When AlAsSe₃ [C2/m] is calculated with rVV10, the unit-cell parameter a is 17.01 Å, the unit-cell parameter b is 3.590 Å, the unit-cell edge length c is 10.15 Å, the volumetric mass density is 4.153 g cm⁻³, the mean nearest-neighbour distance is 2.478 Å and the cell angle beta (conventional cell) is 119.0 degrees.

We ran r2SCAN + spin-orbit coupling on MnRhZn₂ [Fm-3m] and found that its magnetic anisotropy energy density is -1.36 MJ/m³ and its magnetic anisotropy energy (MAE) is -0.46 meV per magnetic atom.